Calculated properties

ZnNa$_{2}$Si$_{3}$O$_{8}$ [P2$_{1}$, No. 4] was studied in r²SCAN (remark: signs depend on the cell's orientation), where its electro-optical coefficient r32 equals -0.30 pm/V, its electro-optical coefficient r12 equals -0.28 pm/V, its electro-optical coefficient r61 equals -0.25 pm/V, its electro-optical coefficient r22 equals 0.16 pm/V, its electro-optical coefficient r52 equals -0.15 pm/V and its electro-optical coefficient r41 equals -0.15 pm/V.